CuAu-ordered In0.5Ga0.5P [P-4m2, No. 115] | LDA | volume 22.4 Å³ per atom
tetragonal Ga2InP3 [I-4m2, No. 119] | PBE | volume 22.9 Å³ per atom
cubic InIrSc2 [Fm-3m, No. 225] | r²SCAN | volume 19.1 Å³ per atom
Hf4CN3 [Pm-3m], neutral C vacancy, 32-atom cell | r²SCAN | mean outward shift of the defect site's first shell of neighbours 0.054 Å | largest shift of a host atom 0.054 Å
Mg3ZnO4 [P4/mmm], -3.6% uniaxial strain along [001], other dimensions held | GW (G₀W₀@PBE) | computed band gap 4.84 eV
Hg3Cd [P63/mmc] | r2SCAN+rVV10, for the best-conducting or the mean polarisation | energy of the lowest plasmon for the best-conducting or the mean polarisation 6.79 eV
cubic TiBr2 [Fm-3m, No. 225] | r2SCAN+rVV10 | largest spin moment on one atom 1.718 μB
B3 BeTe, +2% uniaxial strain along [111] | PBEsol | volume 22.3 Å³ per atom